Simulation summary

Crystal & Symmetry & Functional & Result \\
\hline
CdZn2O3 & Cc & r2SCAN meta-GGA & band gap's slope at 300 K (by vibrations at a fixed lattice) -0.24 meV/K; band gap's zero point shift (by vibrations at a fixed lattice) -152 meV; band gap's shift at 300 K (by vibrations at a fixed lattice) -194 meV \\
lithiowodginite (LiTa3O8) & - & r2SCAN meta-GGA & band gap's slope at 300 K (by vibrations at a fixed lattice) -0.60 meV/K; band gap's zero point shift (by vibrations at a fixed lattice) -521 meV; band gap's shift at 300 K (by vibrations at a fixed lattice) -617 meV \\
ordered Mg0.75Cd0.25Te & P-43m & r2SCAN meta-GGA & band gap's slope at 300 K (by thermal expansion) -0.02 meV/K; band gap's zero point shift (by thermal expansion) -14 meV; band gap's shift at 300 K (by thermal expansion) -12 meV \\